First-principles data

BEEF-vdW predicts that trigonal PtSn₂Se₆ (P3̄m1, trigonal) has a volume of the conventional unit cell (9 atoms) of 249.5 Å³. PET-MAD-S 1.6 (machine-learned potential) predicts that orthorhombic calcium bromide chloride (CaBrCl) (Cmmm, orthorhombic) has a volume of the conventional unit cell of 372.3 Å³ and a number of formula units Z of 4. PET-MAD-S 1.6+D3(BJ) (machine-learned potential) predicts that tetragonal GaIn₇Sb₈ (P4̄m2, tetragonal) has a volume of the conventional unit cell of 538.4 Å³ and a number of formula units Z of 1. r2SCAN+SOC predicts that monoclinic PtPdCa₂H₈ (C2/m, monoclinic) has a unit cell volume (24 atoms) of 258.5 Å³ and a volume per atom of 10.77 Å³. DFT-r2SCAN predicts that monoclinic SnPb₂MgSe₄ (C2/m, monoclinic) has a unit cell volume of 428.4 Å³ and a number of atoms in the cell of 16. MACE-MPA-0 (machine-learned potential) predicts that CdSc3O (Pm-3m) has a cell volume V (5 atoms) of 86.52 Å³. r2SCANh gives monoclinic CsAs₃O₄Cl₂ (C2, monoclinic) a volume of the unit cell of 446.4 Å³, a number of atoms in the cell of 20 and a volume per atom of 22.32 Å³. SevenNet-0 (machine-learned potential) gives monoclinic barium bismuthate (C2/m, monoclinic) a volume of the conventional unit cell of 344.6 Å³ and a number of formula units Z of 4. r2SCAN+rVV10 predicts that tetragonal ThLaC (P4/nmm, tetragonal) has a unit cell volume (Z = 2) of 152.1 Å³. PBE+U gives orthorhombic VNiCdO₄ (Cmcm, orthorhombic) a volume of the conventional unit cell (Z = 4) of 368.8 Å³. DFT-r2SCAN gives trigonal ZnFe₃Ti₂ (P3̄m1, trigonal) a unit cell volume of 80.52 Å³, a number of atoms in the cell of 6 and a volume per atom of 13.42 Å³. DFT-PBEsol predicts that tetragonal AgCoY₂ (P4/mmm, tetragonal) has a volume of the unit cell (Z = 1) of 81.74 Å³ and a volume per atom of 20.43 Å³.